Calculated properties

ZnC4H4Se2S2 (space group C2)
functional: DFT (PBEsol)
shear modulus (Hill average): 8.63 GPa
Young's modulus (Hill average): 22.08 GPa
highest zone-centre vibration of the computed cell: 2944 cm⁻¹
energy of mixing from ZnC4H4S4 and ZnC4H4Se4 in the C2 structure: 3.224 meV/atom
Poisson's ratio (Hill average): 0.279
longitudinal speed of sound in a polycrystal: 3.353 km/s

CsCl-type HfRu
functional: rev-vdW-DF2
magnetic moment: 0.0 μB per atom

Ca3SiZn3 (space group C2/m, #12)
functional: r2SCAN meta-GGA
states at the Fermi level: 0.54 per eV per atom

As2Ga6InP5 (space group R3m, #160)
functional: HSE06 hybrid DFT
calculated band gap: 1.2 eV

C3H12B5NO10 (space group P-1, #2)
functional: r2SCAN+SOC
valence spin splitting: 0.00 meV
valence spin splitting coefficient α: 0.00 eV Å
conduction spin splitting: 0.00 meV
conduction spin splitting coefficient α: 0.00 eV Å

C10H16Cu3N10Zn (space group P-1)
functional: r2SCAN+rVV10 shifted to the HSE06 gap
refractive index at 589 nm (at 45° from b): 1.67
refractive index at 589 nm (along a): 1.75
refractive index at 589 nm (at 38° from c): 1.75

CaHI (space group P4/nmm, #129), at 600 K
functional: r2SCAN+rVV10
lattice thermal conductivity within one 100 nm grain (a): 1.9 W/(m K)
lattice thermal conductivity within one 100 nm grain (b): 1.9 W/(m K)
lattice thermal conductivity within one 100 nm grain (c): 0.33 W/(m K)

O2Sr (space group Pnma, #62), N_O, site 4c at 0.37 0.25 0.57, in equilibrium with the phases into which the crystal would decompose
functional: r2SCAN with HSE06 band edges
formation energy with Fermi level in mid gap: 2.52 eV

BF6InSr (space group P1, #1)
functional: r2SCAN meta-GGA
remark: signs depend on the cell's orientation
second-harmonic coefficient (d11): 2.06 pm/V
second-harmonic coefficient (d16): -1.61 pm/V
second-harmonic coefficient (d33): 1.44 pm/V
second-harmonic coefficient (d14): 0.61 pm/V
second-harmonic coefficient (d13): 0.49 pm/V
second-harmonic coefficient (d31): -0.42 pm/V

K2NiF4-type Ca2O4Si, +4.5% shear strain between [001] and [100]
functional: HSE06+BSE
refractive index at 589 nm with excitons: 1.967
observed: unstrained Ca2O4Si (β (larnite), P21/c): refractive index 1.715 (at 589 nm)

Ba2CuGa3In4 (space group P-4m2, #115)
functional: r2SCAN meta-GGA
interband ε2 (0.5 eV): 71
interband ε2 (0.75 eV): 33
interband ε2 (1 eV): 22
interband ε2 (1.25 eV): 20
interband ε2 (1.5 eV): 23
interband ε2 (2 eV): 23

In2Pd3Pt4 (space group C2/m, #12)
functional: r2SCAN meta-GGA
states at Fermi level with spin-orbit coupling: 0.55 per eV per atom

ErFMoO4 (space group P21/c, #14), F_O, site 4e at 0.31 0.22 0.29
functional: r2SCAN with HSE06 band edges
remark: further charges may be stable
unpaired electrons (charge +1): 0.00
unpaired electrons (charge 0): 1

Ag2BrCl2Rb (space group P21/m, #11)
functional: r2SCAN+rVV10
field gradient Vzz (Rb): 1.70 ×10²¹ V/m²
field gradient's asymmetry (Rb): 0.30
quadrupole coupling size (Rb): 5.50 MHz
highest NQR line (Rb): 2.79 MHz
field gradient Vzz (Ag): 4.88 ×10²¹ V/m²
field gradient's asymmetry (Ag): 0.83

BN3Sr3 (space group P4/mmm, #123), holes in the valence band
functional: HSE06+SOC
highest power factor over relaxation time (300 K): 10 ×10¹⁰ W/(m K² s)
highest power factor over relaxation time (600 K): 24 ×10¹⁰ W/(m K² s)
highest power factor over relaxation time (900 K): 35 ×10¹⁰ W/(m K² s)

ZnSn(Sb1−xAsx)2 (x = 0.375) (space group I-42d, #122), disordered solid solution
functional: HSE06 hybrid DFT
calculated band gap with spin-orbit coupling: 0.17 eV
calculated gap bowing: 1.32 eV

SmRe4Si2 (space group P42/mnm)
functional: r2SCAN meta-GGA
mean Bader charge (Sm): 1.57 e
mean Bader charge (Re): -0.37 e
mean Bader charge (Si): -0.04 e

rhombohedral AlBiO3 (space group R3c, #161)
functional: DFT (PBEsol)
lowest optical phonon at the zone centre (negative if imaginary): 81.43 cm⁻¹
mean lattice thermal conductivity at 300 K: 4.929 W/(m K)
lattice thermal conductivity across the c axis at 300 K: 4.853 W/(m K)
lattice thermal conductivity along the c axis at 300 K: 5.081 W/(m K)
mean lattice thermal conductivity at 300 K with a single isotope of each element: 4.929 W/(m K)

L21 Co2FeAl(100) on a CsCl-type NdZn(100) substrate
functional: r2SCAN+rVV10
work of separation: 3.73 J/m²
shortest distance across: 2.36 Å
contact potential: 0.0336 eV

LaRu2Sn2 (space group P4/nmm, #129)
functional: r2SCAN, with independent particles
film's extinction coefficient k at 365 nm: 2.03
film's refractive index n at 365 nm: 2.34

AuH3Na (space group P-1, #2)
functional: r2SCAN+rVV10
energy above hull: 38 meV/atom
cohesive energy: 2.52 eV/atom
density: 5.65 g/cm³
formation energy with spin-orbit coupling: -0.127 eV/atom

m-B12C2Mg
functional: r2SCAN meta-GGA
volume: 7 Å³ per atom

non-crystalline GeAsS (atomic ratio Ge:As:S = 12:7:81)
functional: r2SCAN with HSE06's shift
remark: a learned potential made the glass; this method failed a lab check: Tauc gap, between like materials
calculated Tauc gap: 2.532 eV

GeInLaS4 (space group P21, #4)
functional: r2SCAN+rVV10 and r2SCAN
remark: signs depend on the cell's orientation
piezoelectric strain coefficient (d34): -0.3 pC/N
piezoelectric strain coefficient (d36): -7.5 pC/N